First-principles data

r2SCAN meta-GGA predicts that Sc2SeS2 in Immm has a cell volume (Z = 2) of 228.3 Å³.
DFT (PBE) predicts that sodium niobate in Amm2 has a cell volume (10 atoms) of 127.9 Å³.
HSE06 hybrid DFT predicts that ordered Mg0.75Hg0.25Te in P-43m has a cell volume of 272.7 Å³ and a number of atoms in the cell of 8.
optPBE-vdW gives CGe2Si5 in R3m a cell volume (hexagonal axes) of 451.9 Å³ and a number of atoms in the cell of 24.
PET-OMat-S (machine-learned potential) predicts that CuAsS in Pbcn has a cell volume of 1418 Å³ and a number of atoms in the cell of 72.
r2SCAN meta-GGA gives Rb2Sc2In2O7 in P-31m a cell volume (13 atoms) of 196.4 Å³.
r2SCAN meta-GGA predicts that niter (potassium nitrate) has a cell volume of 310.4 Å³ and a number of formula units Z of 4.
DFT (PBEsol) predicts that HfTiNbC3 in Imm2 has a cell volume of 132.6 Å³ and a number of formula units Z of 2.
DFT (PBEsol) predicts that Cr2TaNbF12 in I4/mmm has a cell volume of 506.5 Å³, a number of formula units Z of 2 and a volume per atom of 15.83 Å³.
r2SCAN meta-GGA predicts that CsCl-type PdIn has a cell volume of 35.05 Å³ and a number of formula units Z of 1.
PET-OMAD-S (machine-learned potential) predicts that Rb3KBe2Pb2 in Pm has a cell volume (8 atoms) of 285.6 Å³ and a volume per atom of 35.70 Å³.
HSE06 hybrid DFT gives Pd2CuGa in P4/mmm a cell volume (Z = 1) of 55.60 Å³.
r2SCAN meta-GGA predicts that Ca2ZnN in Cmcm has a cell volume of 325.6 Å³ and a number of formula units Z of 4.
r2SCAN0 predicts that rock-salt strontium oxide in Fm-3m has a cell volume (8 atoms) of 136.4 Å³.
r2SCAN meta-GGA gives Ti4ZnSn in Pmmn a cell volume (Z = 2) of 207.6 Å³ and a volume per atom of 17.30 Å³.
r2SCAN+U predicts that NiMoO3 in R3c has a cell volume (hexagonal axes, 30 atoms) of 322.8 Å³ and a volume per atom of 10.76 Å³.
r2SCAN meta-GGA gives EuRh6Si4 in P-6m2 a cell volume of 160.2 Å³ and a number of formula units Z of 1.
DFT (PBEsol) gives MgGeZn2O4 in Pm a cell volume of 101.2 Å³ and a number of atoms in the cell of 8.
DFT (PBE) predicts that AuVO2 in R-3m has a cell volume (hexagonal axes, Z = 3) of 193.1 Å³.
MEAM (force field) predicts that VPd3 in P6_3/mmc has a cell volume (Z = 2) of 115.9 Å³.
DFT (PBE) predicts that ZrGeSi2O8 in Pm has a cell volume of 115.7 Å³, a number of formula units Z of 1 and a volume per atom of 9.645 Å³.
r2SCAN+U gives BaPbCr2O5 in P2 a cell volume of 1091 Å³, a number of formula units Z of 8 and a volume per atom of 15.15 Å³.
DFT (PBEsol) gives In2B2N3As in R3m a cell volume (hexagonal axes, Z = 3) of 306.2 Å³.
SevenNet-l3i5 (machine-learned potential) predicts that Rb2GeSe2O8 in R-3m has a cell volume (hexagonal axes, 39 atoms) of 629.6 Å³.
PET-OMat-S (machine-learned potential) predicts that B4AsP3 in P-43m has a cell volume of 98.26 Å³ and a number of atoms in the cell of 8.
PBE+D3(BJ) gives GaTeCl in Pnnm a cell volume (12 atoms) of 339.1 Å³ and a volume per atom of 28.26 Å³.
r2SCAN meta-GGA predicts that ScCu2GeP in I4mm has a cell volume of 148.9 Å³ and a number of formula units Z of 2.
DFT (PBE) predicts that SnHfO4 in Pnc2 has a cell volume of 150.4 Å³ and a number of atoms in the cell of 12.
r2SCAN meta-GGA gives LaBiMgSiO6 in R3 a cell volume (hexagonal axes) of 333.6 Å³ and a number of atoms in the cell of 30.
DFT (PBE) gives cesium lead chloride in R3m a cell volume (hexagonal axes, 15 atoms) of 562.2 Å³.
r2SCAN+U predicts that BiCoMnO5 in Pbam has a cell volume (32 atoms) of 364.2 Å³.
r2SCAN meta-GGA gives copper gallium sulfide in R-3m a cell volume (hexagonal axes) of 231.0 Å³, a number of atoms in the cell of 12 and a volume per atom of 19.25 Å³.